When MgZnTeSe (space group R3m, rhombohedral) is calculated with r2SCAN+rVV10, the bulk modulus B is 51 GPa.
When LiNaMoO₄ (space group I4̄, tetragonal) is calculated with DFT-PBEsol, the bulk modulus B is 30 GPa.